Calculated properties

| formula | space group | method | photon energy at which the direct absorption coefficient reaches 1 μm⁻¹ [eV] | theoretical offset of the absorption onset above the band gap [eV] | photon energy at which the direct absorption coefficient reaches 10 μm⁻¹ [eV] | α_direct at λ = 589 nm [per μm] | η_max of an ideal 0.5 μm thick solar cell (direct transitions only) [%] |
|---|---|---|---|---|---|---|---|
| Cr3 Cs1 O8 | No. 62 | r²SCAN+U shifted to the HSE06 gap | 3.11 | 0.00 | 3.40 | 0.00 | 3.4 |
| O9 S2 Zn3 | No. 11 | r²SCAN shifted to the HSE06 gap | 6.73 | 1.10 | 7.64 | 0.00 | 0.0 |
| La1 Mo4 O16 Rb5 | No. 10 | r²SCAN shifted to the HSE06 gap | 5.56 | 0.15 | 5.89 | 0.00 | 0.0 |
| Be2 Cs1 F8 Sc1 | No. 148 | r²SCAN shifted to the HSE06 gap | 8.55 | 0.01 | 9.57 | 0.00 | 0.0 |
| C12H17BO4S | No. 2 | r²SCAN+rVV10 shifted to the HSE06 gap | 4.45 | 0.02 | 4.45 | 0.00 | 0.0 |
| Br1 O1 Y1 | No. 166 | r²SCAN+rVV10 shifted to the HSE06 gap | 5.54 | 0.63 | 6.10 | 0.00 | 0.0 |
| Gd6 O12 Se1 | No. 148 | r²SCAN shifted to the HSE06 gap | 3.98 | 0.30 | 5.73 | 0.00 | 0.1 |
| Bi2 K3 S6 Y1 | No. 12 | r²SCAN+rVV10 shifted to the HSE06 gap | 3.31 | 0.47 | 3.39 | 0.00 | 2.1 |
| F9 Mn2 Rb3 Zn1 | No. 164 | r²SCAN+U shifted to the HSE06 gap | 5.91 | 0.69 | 7.89 | 0.00 | 0.0 |
| Ba2 Pb1 S4 Sr1 | No. 74 | r²SCAN+rVV10 shifted to the HSE06 gap | 3.31 | 0.42 | 3.83 | 0.00 | 1.9 |
| BaZnMnF6 | P312 | r²SCAN+U shifted to the HSE06 gap | 6.74 | 1.99 | 8.63 | 0.00 | 0.0 |
| Ba2 H1 O6 Re1 | No. 8 | r²SCAN shifted to the HSE06 gap | 4.20 | 0.29 | 4.50 | 0.00 | 0.0 |
| Cl8 Ga2 Li1 Tl1 | No. 148 | r²SCAN+rVV10 shifted to the HSE06 gap | 6.25 | 0.04 | 6.39 | 0.00 | 0.0 |
| Cs2 O9 V4 | No. 84 | r²SCAN+U shifted to the HSE06 gap | 3.80 | 0.00 | 4.31 | 0.00 | 0.2 |
| Mg2 O6 Sn1 Ti1 | No. 146 | r²SCAN shifted to the HSE06 gap | 5.06 | 0.17 | 5.24 | 0.00 | 0.0 |
| Al1 Li1 O6 Si2 | No. 15 | r²SCAN shifted to the HSE06 gap | 7.89 | 0.35 | 8.85 | 0.00 | 0.0 |